* Gd₃Pt₄Se in #123: r2SCAN net moment 7.14 μB/formula unit
* TiRhCoNi in Pmmm: SOGGA11 net moment 1.36 μB/formula unit
* Hg₂WTe₂O₈ in #15: HSE06 net moment 0.00 μB/formula unit
* BaLaNbO5 in P63/mmc: r2SCAN net moment 0.00 μB/formula unit
* K2TaSbO6 in P4/mmm: HSE06 net moment 0.00 μB/formula unit
* iron monosilicide (FeSi) in #191: LDA (remark: other calculations of this phase find no net moment) net moment 1.01 μB/formula unit
* orthorhombic neodymium orthochromite: r2SCAN+U (remark: 4f moments left out) net moment 0.00 μB/formula unit
* magnesium orthovanadate (Mg₃V₂O₈) in #166: r2SCAN net moment 0.00 μB/formula unit